[MACE-MPA-0 (machine-learned potential)] NbO4Ti (No. 44): cell volume (Z = 2) = 225.1 Å³
[GGA-PBEsol] EuGe3Pt (No. 107): cell volume (Z = 2) = 196.0 Å³
[r²SCAN+rVV10] As3Ge3K (No. 62): cell volume (Z = 4) = 708.7 Å³, volume per atom = 25.31 Å³
[r²SCAN] B3 AlP: cell volume = 163.9 Å³, number of formula units Z = 4
[r²SCAN+rVV10] Cl6K4Sn (No. 167): cell volume (hexagonal axes, Z = 6) = 1942 Å³
[LDA] defect chalcopyrite HgGa2Te4 (I-4): cell volume (14 atoms) = 430.3 Å³
[r²SCAN] Cs2I6Mn (No. 225): cell volume (36 atoms) = 1532 Å³
[GGA-PBEsol] HfZr4O10 (I4/m): cell volume = 323.8 Å³, number of formula units Z = 2, volume per atom = 10.79 Å³
[r²SCAN] B20 FeSi: cell volume = 87.84 Å³, number of atoms in the cell = 8
[r²SCAN] CrB-type HfPt: cell volume = 149.3 Å³, number of atoms in the cell = 8
[r²SCAN] B2CCaPd2 (No. 139): cell volume (12 atoms) = 153.5 Å³
[RPBE] BaF4Mg (No. 36): cell volume (Z = 4) = 387.6 Å³
[GGA-PBEsol] La3Cu4Al3In (R3m): cell volume (hexagonal axes, Z = 3) = 676.6 Å³, volume per atom = 20.50 Å³
[MACE-MPA-0 (machine-learned potential)] Ba2N2Te (No. 12): cell volume = 294.5 Å³, number of atoms in the cell = 10
[GGA-PBEsol] Mg2O3Zn (No. 194): cell volume (12 atoms) = 133.6 Å³
[vdW-DF-cx] A15 Nb3Pb (Pm-3n): cell volume = 150.1 Å³, number of formula units Z = 2